DFT results

| crystal | space group | case | theory | remark | result |
|---|---|---|---|---|---|
| ZrAgRbSeS$_2$ | P2$_1$/m, no. 11 | - | r²SCAN+rVV10 | - | field gradient Vzz (Zr) -4.09 ×10²¹ V/m²; field gradient's asymmetry (Zr) 0.95; quadrupole coupling size (Zr) 17.4 MHz; highest NQR line (Zr) 4.64 MHz; field gradient Vzz (Se) 16.2 ×10²¹ V/m²; field gradient's asymmetry (Se) 0.20 |
| C$_{22}$H$_{18}$CdN$_8$O$_8$ | P$\bar{1}$, no. 2 | - | r²SCAN+rVV10 | - | nearest neighbours (N–H) 1.03 Å; nearest neighbours (C–H) 1.08 Å; nearest neighbours (C–O) 1.23 Å; nearest neighbours (O–N) 1.24 Å; nearest neighbours (C–N) 1.34 Å; nearest neighbours (C–C) 1.38 Å |
| TaIr3 on GaP(001) | - | - | r²SCAN with HSE06 band edges | this method failed its lab check | electron barrier 0.87 eV; hole barrier 1.37 eV |
| NiYB$_4$ | I4/mmm, no. 139 | - | DFT (r2SCAN) | - | rms displacement along one axis at 0 K (Y) 0.035 Å; rms displacement along one axis at 0 K (Ni) 0.037 Å; rms displacement along one axis at 0 K (B) 0.054 Å |
| CoBi$_3$O$_7$ | Ama2, no. 40 | - | r²SCAN+U | - | nearest neighbours (Co–O) 1.91 Å; nearest neighbours (Bi–O) 2.06 Å |
| ZrLa$_2$SrO$_6$ | R3, no. 146 | - | DFT (r2SCAN) | - | shear modulus 48.3 GPa; Young's modulus 126 GPa; Poisson ratio 0.31; density 5.73 g/cm³; hydrostatic bulk modulus 101 GPa; universal anisotropy index 0.52 |
| Cr$_3$Fe$_2$O$_{12}$ | P2$_1$/c, no. 14 | - | r²SCAN+U | - | formation energy -1.6 eV per atom |
| AlGeO$_3$ | P$\bar{3}$1m, no. 162 | aluminum vacancy defect (Vac$_{Al}$), under the most favorable growth conditions for the defect | r²SCAN with HSE06 band edges | - | formation energy with Fermi level at valence band top (charge -2) 11.56 eV; formation energy with Fermi level at valence band top (charge -3) 14.52 eV |
| Mn$_8$BaO$_{16}$ | P2/c, no. 13 | - | r²SCAN+U | - | volume 11 Å³ per atom |
| iron(III) phosphite (Fe$_2$(HPO$_3$)$_3$) | P6$_3$/m, no. 176 | - | r²SCAN+U | - | magnetic moment 0.0 μB per atom |
| Al$_4$Hf$_2$C$_5$ | R$\bar{3}$m, no. 166 | - | G0W0@r²SCAN | - | lifetime of electrons at 2 eV by G0W0 7.3 fs; inelastic mean free path of electrons at 2 eV by G0W0 4.4 nm; inelastic mean free path of electrons at 5 eV by G0W0 1.3 nm; lifetime of holes at 2 eV by G0W0 3.0 fs; inelastic mean free path of holes at 2 eV by G0W0 1.3 nm |
| DyTlSe$_2$ | R$\bar{3}$m, no. 166 | lead at the thallium position (Pb$_{Tl}$) | r²SCAN+rVV10 with HSE06 band edges | further charges may be stable; 4f levels left out | transition level above valence band (+1/0) 1.21 eV; transition level below conduction band (+1/0) 0.49 eV |
| Ti$_2$La$_5$O$_{12}$ | C2/m, no. 12 | - | DFT (r2SCAN) | - | states at the Fermi level 0.42 per eV per atom |
| IrYBa$_3$O$_6$ | R$\bar{3}$c, no. 167 | - | DFT (r2SCAN) | - | electron mass (in the ab plane) 6.0 m_e; electron mass (along c) 0.46 m_e |
| Cu$_2$NiFe | Pmm2, no. 25 | - | hybrid DFT (HSE06) | - | calculated band gap 0.0 eV |
| CsK2LaBr6 | R3 | - | r²SCAN+rVV10 | - | distance to the next valence band 0.00 eV |
| VBaAsO$_6$ | P312, no. 149 | neutral oxygen vacancy defect (Va$_{O}$), 27-atom supercell | PBEsol+U | - | net spin moment of the cell 2 μB; largest spin moment on one atom 0.961 μB |
| Sn$_2$Mn$_2$Sc$_2$C | C2/m, no. 12 | Sn-119 Moessbauer spectrometry | DFT (r2SCAN) | - | isomer shift against CaSnO3 or SnO2 (Sn) 2.01 mm/s; quadrupole splitting (Sn) 1.36 mm/s; field gradient Vzz (Sn) -15.4 ×10²¹ V/m²; field gradient's asymmetry (Sn) 0.64 |
| SnLiRbCl$_6$ | P312, no. 149 | -0.8% (0001) biaxial strain | PBEsol+D3(BJ)+SOC | - | calculated smallest direct gap 3.068 eV |
| Li2InGaO4 | P2/m | - | DFT (r2SCAN) | - | electron mass (along c) 0.35 m_e; electron mass (along b) 0.36 m_e; electron mass (normal to the bc plane) 0.49 m_e |
| Ga$_8$Cu$_3$Ni$_2$ | Cmmm, no. 65 | - | DFT (r2SCAN) | - | mean Bader basin volume (Ni) 13.7 Å³; mean Bader basin volume (Cu) 13.5 Å³; mean Bader basin volume (Ga) 15.0 Å³ |
| hexagonal lanthanum oxide | - | nitrogen–vacancy complex (N$_{O}$–Vac$_{La}$) | DFT (r2SCAN) | - | transition level above valence band (+2/+1) 1.60 eV; transition level above valence band (-3/-4) 2.30 eV |
| Cu$_3$LaLi$_4$F$_{12}$ | Im$\bar{3}$, no. 204 | - | r²SCAN+U | - | states at the Fermi level 0.76 per eV per atom |
| C24H20O10S2 | P-1 | - | r²SCAN+rVV10 | - | energy above hull 244 meV/atom; cohesive energy 5.08 eV/atom; density 1.68 g/cm³ |